With r2SCAN, we obtain for Zr2Ir (space group Pnma) a conventional cell volume (12 atoms) of 246.4 Å³ and a volume per atom of 20.53 Å³.

With PBEsol, we obtain for Hg2 Li1 Te4 Tl1 (space group C2) a conventional cell volume of 541.9 Å³, a number of atoms in the cell of 16 and a volume per atom of 33.87 Å³.

Calculations on TaNb2Co6Ga3 (space group Immm) with HSE06 yield a conventional cell volume of 316.3 Å³, a number of formula units Z of 2 and a volume per atom of 13.18 Å³.

Calculations on Li1 Nb1 O3 (space group R3m) with MACE-MPA-0 (machine-learned potential) yield a conventional cell volume (hexagonal axes) of 195.8 Å³ and a number of atoms in the cell of 15.

With r2SCAN, we obtain for Ca3LaMnBi5 (space group P21/m) a conventional cell volume of 1277 Å³ and a number of atoms in the cell of 40.

Calculations on Au2 Ga1 Mg1 Zn1 (space group P3m1) with vdW-DF2 yield a conventional cell volume of 105.8 Å³ and a number of formula units Z of 1.

Calculations on Co1 Cu1 Mn1 Ni1 (space group Pmmm) with PET-OMat-S (machine-learned potential) yield a conventional cell volume of 46.25 Å³ and a number of atoms in the cell of 4.

With r2SCAN, we obtain for Al1 V3 (space group Cmmm) a conventional cell volume of 109.6 Å³ and a number of formula units Z of 2.

Calculations on ordered Sc₀.₅In₀.₂₅Ga₀.₂₅N (space group Amm2) with r2SCAN+D3(BJ) yield a conventional cell volume (16 atoms) of 220.8 Å³.

With r2SCAN, we obtain for Ca1 N3 Zr2 (space group P-3m1) a conventional cell volume of 76.86 Å³ and a number of formula units Z of 1.

Calculations on NaLaEuF6 (space group P3) with r2SCAN yield a conventional cell volume (Z = 1) of 127.1 Å³.

Calculations on InAl2C (space group P63/mmc) with OFR2 yield a conventional cell volume of 117.8 Å³, a number of formula units Z of 2 and a volume per atom of 14.72 Å³.

Calculations on Ag1 Ga1 Ti1 (space group Amm2) with LDA yield a conventional cell volume of 93.44 Å³ and a number of atoms in the cell of 6.

With PBEsol, we obtain for O5 Ti1 W1 (space group Pmc2₁) a conventional cell volume of 223.5 Å³ and a number of formula units Z of 2.

Calculations on LiPt2Sn (space group P63/mmc) with SevenNet-0 (machine-learned potential) yield a conventional cell volume of 144.3 Å³ and a number of formula units Z of 2.

With PBEsol, we obtain for Ir2 Pd3 Ru1 Zn6 (space group Cmmm) a conventional cell volume of 323.5 Å³ and a number of atoms in the cell of 24.